DFT results

Within r2SCAN+U, AcNiReO6 (P312) is found to have a magnetic moment of 2.00 μB/formula unit.
MoPt2Se3Te3 (Cm) was studied in HSE06 (remark: another spin order may be lower), where its M_tot equals 2.33 μB per formula unit.
Within r2SCAN+rVV10, Sc₂Zn₂O (Fd-3m) is found to have a magnetic moment per formula unit of 0.00 μB.
LaDyTi₂O₅S₂ (Cmmm) was studied in r²SCAN (remark: 4f moments left out), where its magnetic moment equals 0.00 μB/formula unit.